DFT results

Li<sub>2</sub>MgCdP<sub>2</sub> (P-4m2) was studied in r²SCAN+rVV10, where its calculated density equals 3.23 g/cm3, its decomposition energy (negative if stable) equals 1 meV per atom and its cohesive energy of the solid equals 2.97 eV atom⁻¹.
Within OFR2, LaYRuPd (F-43m) is found to have a ΔE<sub>f</sub> of -0.5 eV atom⁻¹.
Within r2SCAN meta-GGA, Sc<sub>6</sub>AsTe<sub>3</sub>S<sub>2</sub> (C2/m) is found to have a D(E<sub>F</sub>) of 0.44 per eV per atom.
Within HSE06 + spin-orbit coupling, an InAs<sub>0.3125</sub>P<sub>0.6875</sub>/InAs<sub>0.75</sub>P<sub>0.25</sub> heterostructure, coherently strained to (001)-oriented GaSb is found to have a conduction band offset of InAs<sub>0.75</sub>P<sub>0.25</sub> with respect to InAs<sub>0.3125</sub>P<sub>0.6875</sub> of -0.188 eV, a valence band offset of InAs<sub>0.3125</sub>P<sub>0.6875</sub> with respect to InAs<sub>0.75</sub>P<sub>0.25</sub> of -0.102 eV, a calculated E<sub>g</sub>(InAs<sub>0.3125</sub>P<sub>0.6875</sub>) of 0.725 eV and a calculated E<sub>g</sub>(InAs<sub>0.75</sub>P<sub>0.25</sub>) of 0.435 eV.
Hf<sub>2</sub>TiSnC<sub>2</sub> (P6<sub>3</sub>/mmc) was studied in r2SCAN meta-GGA, where its ΔE<sub>f</sub> equals -0.9 eV atom⁻¹.
Pt2CuSn (Pmmn) was studied in r2SCAN meta-GGA, where its imaginary dielectric function ε<sub>2</sub> (interband only) at 0.5 eV equals 34, its imaginary dielectric function ε<sub>2</sub> (interband only) at 0.75 eV equals 13, its imaginary dielectric function ε<sub>2</sub> (interband only) at 1 eV equals 9.7, its imaginary dielectric function ε<sub>2</sub> (interband only) at 1.25 eV equals 10, its imaginary dielectric function ε<sub>2</sub> (interband only) at 1.5 eV equals 9.5 and its imaginary dielectric function ε<sub>2</sub> (interband only) at 2 eV equals 11.
TmBi2O4Br (P4/mmm) was studied in r2SCAN meta-GGA, where its rms vibrational amplitude of thulium along a single axis at T = 298 K equals 0.076 Å, its rms vibrational amplitude of bismuth along a single axis at T = 298 K equals 0.074 Å, its rms vibrational amplitude of oxygen along a single axis at T = 298 K equals 0.084 Å and its rms vibrational amplitude of bromine along a single axis at T = 298 K equals 0.119 Å.
Within r2SCAN meta-GGA, BaSi4O9 (P-6c2) is found to have an electron Fröhlich parameter α<sub>e</sub> of 3.00, an E<sub>b</sub> (electron polaron) of 196 meV, an effective mass of the electron polaron of 1.2 m_e and an average LO phonon energy of 62 meV.
Within PBEsol+DMFT at 600 K with a fixed double counting, paramagnetic, NiPd5 (P4/mmm) (double counting: fixed, bands: pbesol, kelvin: 600) is found to have a paramagnetic DMFT band gap of 0.0 eV, a DMFT mass enhancement of 1.50, a Sommerfeld coefficient γ per formula unit from DMFT of 52.3 mJ/(mol K²), a largest long-lived local moment along one axis in paramagnetic DMFT of 0.61 μB and a highest DMFT-calculated instantaneous local moment along the quantization axis of 1.08 μB.
Within r2SCAN meta-GGA, Mo<sub>12</sub>NiSi<sub>3</sub> (Pmmm) (remark: metallic, and in good metals electrons carry most of the heat) is found to have a bulk-to-shear modulus ratio of 1.92, a longitudinal wave velocity of 6.97 km s⁻¹, a transverse elastic wave velocity v<sub>t</sub> of 3.87 km s⁻¹, an average speed of sound of 4.31 km s⁻¹, a Debye temperature (Θ<sub>D</sub>) of 526 K and a minimum lattice thermal conductivity of 1.4 W/(m K).
Within r2SCAN meta-GGA, NbZrN<sub>2</sub> (C2/m) is found to have a ΔE<sub>f</sub> of -1.6 eV atom⁻¹.
Ba<sub>4</sub>ZrTi<sub>3</sub>O<sub>12</sub> (I4mm) was studied in r2SCAN meta-GGA, where its CBM effective mass equals 0.73 m_e.
a Fm-3m PbS(111)/R3m MoS<sub>2</sub>(0001) junction was studied in r²SCAN+rVV10 with HSE06 band edges, where its valence band offset of PbS with respect to MoS<sub>2</sub> equals 1.12 eV.
AgSeS<sub>2</sub>O<sub>8</sub> (C2/m) was studied in r²SCAN+rVV10, where its calculated VBM–CBM gap equals 0.6 eV.
Within PET-OMat-S (machine-learned potential), cobalt(II) niobate (C2/m) (remark: without LO-TO splitting) is found to have a maximum zone-center phonon frequency (no LO-TO splitting) of 834 cm-1.
Within r2SCAN meta-GGA, Bi<sub>3</sub>MgZn<sub>2</sub>O<sub>8</sub> (P-1) is found to have a bulk modulus of 77 GPa.